First-principles data

When Br2Pt (space group P21/c) is calculated with DFT-PBEsol, the unit-cell volume (12 atoms) is 328.8 Å³. We ran RPBE on skutterudite As3Co (space group Im-3) and found that its unit-cell volume (32 atoms) is 577.0 Å³. We ran DFT-PBEsol on ordered PbS0.5Se0.25Te0.25 (space group R-3m) and found that its unit-cell volume (hexagonal axes, 24 atoms) is 675.4 Å³ and its volume per atom is 28.14 Å³. We ran DFT-PBE on ordered Hf0.25Zr0.75O2 (space group Cmmm) and found that its unit-cell volume (24 atoms) is 312.8 Å³. When Au2Ba3In3 (space group Cmcm) is calculated with DFT-r2SCAN, the unit-cell volume (32 atoms) is 1040 Å³. When C15 ZrFe2 (space group Fd-3m) is calculated with r2SCAN+rVV10, the unit-cell volume (24 atoms) is 354.0 Å³. When AtCoO6Sr (space group P312) is calculated with DFT-PBEsol, the unit-cell volume (9 atoms) is 124.8 Å³ and the volume per atom is 13.86 Å³. When AlC2LuSn (space group P-4m2) is calculated with DFT-PBE, the unit-cell volume (5 atoms) is 88.31 Å³. When BaHf2O6Sn (space group P4/mmm) is calculated with DFT-PBEsol, the unit-cell volume is 140.4 Å³ and the number of formula units Z is 1. We ran r2SCAN+U on Ga2O3 (space group I212121) and found that its unit-cell volume (Z = 16) is 833.6 Å³. We ran DFT (LDA) on C3Si (space group Pmma) and found that its unit-cell volume is 63.37 Å³ and its number of atoms in the cell is 8. When Mg3Nb6O11 (space group P-3m1) is calculated with r2SCAN+rVV10, the unit-cell volume (20 atoms) is 235.0 Å³. We ran DFT-PBEsol on B6N5P (space group Cm) and found that its unit-cell volume (24 atoms) is 162.4 Å³. When Fe2InNb2 (space group P4/mbm) is calculated with DFT-r2SCAN, the unit-cell volume is 152.6 Å³ and the number of atoms in the cell is 10. We ran PBE+U on Co2F9FeRb3 (space group P63/mmc) and found that its unit-cell volume is 466.2 Å³, its number of atoms in the cell is 30 and its volume per atom is 15.54 Å³. We ran PET-OMat-S (machine-learned potential) on CeRbS2 (space group R-3m) and found that its unit-cell volume (hexagonal axes) is 363.0 Å³ and its number of atoms in the cell is 12. When INaO3 (space group Pnma) is calculated with r2SCAN+rVV10, the unit-cell volume is 286.0 Å³ and the number of atoms in the cell is 20. When CrTaW2 (space group Imm2) is calculated with MACE-MPA-0 (machine-learned potential), the unit-cell volume (8 atoms) is 124.3 Å³. When Nb2PtSe6 (space group C2/m) is calculated with r2SCAN+D4, the unit-cell volume is 404.5 Å³ and the number of atoms in the cell is 18. When SrMg5P4 (space group P-3m1) is calculated with DFT-r2SCAN, the unit-cell volume (10 atoms) is 212.9 Å³. We ran r2SCAN+rVV10 on CuZn2AlTe4 (space group I-42m) and found that its unit-cell volume (Z = 2) is 441.0 Å³. When Cl8Cs3MnNa3 (space group R-3m) is calculated with r2SCAN+U+rVV10, the unit-cell volume (hexagonal axes) is 1365 Å³ and the number of formula units Z is 3. We ran HSE06+D3(BJ) on NbS3TeZr (space group P3m1) and found that its unit-cell volume (Z = 1) is 126.5 Å³. We ran r2SCAN+rVV10 on LaSn2Bi2 (space group Cmcm) and found that its unit-cell volume (20 atoms) is 590.4 Å³. We ran DFT-r2SCAN on Mg2O4Ti (space group C2/m) and found that its unit-cell volume is 162.1 Å³ and its number of formula units Z is 2. We ran DFT-PBE on chalcopyrite MgP2Si (space group I-42d) and found that its unit-cell volume is 339.2 Å³ and its number of formula units Z is 4. When ferroelectric NNaO2 is calculated with WC, the unit-cell volume (Z = 2) is 108.4 Å³. We ran DFT-r2SCAN on LiO9TcV2 (space group P4/n) and found that its unit-cell volume is 364.3 Å³ and its number of formula units Z is 2. We ran DFT-r2SCAN on KHg2F7 (space group Cmmm) and found that its unit-cell volume is 335.0 Å³ and its number of atoms in the cell is 20. We ran SevenNet-l3i5 (machine-learned potential) on LiTlBr2 (space group Cmcm) and found that its unit-cell volume (16 atoms) is 497.6 Å³. We ran DFT-r2SCAN on Cu2FeGaO4 (space group P-6m2) and found that its unit-cell volume is 177.6 Å³, its number of atoms in the cell is 16 and its volume per atom is 11.10 Å³. We ran PET-OMat-S (machine-learned potential) on AuInNi (space group Imma) and found that its unit-cell volume (Z = 4) is 226.4 Å³ and its volume per atom is 18.87 Å³.